LaZnPO in P4/nmm, tetragonal, lanthanum antisite on the zinc site; DFT-HSE06 (remark: further charges may be stable); E(+1/0) - E_VBM 1.43 eV; E_CBM - E(+1/0) 0.00 eV
AgSnTe2 in R-3m; r2SCAN+rVV10 (remark: metallic, and in good metals electrons carry most of the heat); B/G ratio 2.16; speed of longitudinal sound waves 3.62 km s⁻¹; transverse sound velocity 1.94 km s⁻¹; vm 2.16 km s⁻¹; ΘD 214 K; minimum lattice thermal conductivity 0.46 W/m·K